* AgCdInS3 (Cm): strained cells' levels (r2SCAN, without spin-orbit coupling) hole deformation potential 2.3 eV